Computed values

Within r2SCAN+rVV10, Na₂TeO₃ (sodium tellurate(IV)) (space group P2₁/c) is found to have an E_f of -1.69 eV atom⁻¹. As measured, it has a formation enthalpy of -1003 kJ/mol.
Al₁₀Co₂NbTi (space group I4/mmm) was studied in DFT (LDA), where its N(E) within ~0.4 eV of E_F equals 0.473 states/eV per atom.
CaAuSe₂O₆ (space group C2/c) was studied in DFT-HSE06, where its magnitude of the largest Au magnetic moment within atomic spheres equals 0.51 μ_B and its magnitude of the largest O magnetic moment within atomic spheres equals 0.11 μ_B.
Within r2SCAN + spin-orbit coupling, electron transport in ordered Hf₀.₅Zr₀.₅O₂ (space group P2₁) is found to have a S (600 K, doping 1e+18 cm⁻³) of -807 μV K⁻¹, a S (600 K, doping 1e+19 cm⁻³) of -609 μV K⁻¹, a S (600 K, doping 1e+20 cm⁻³) of -411 μV K⁻¹ and a S (600 K, doping 1e+21 cm⁻³) of -219 μV K⁻¹.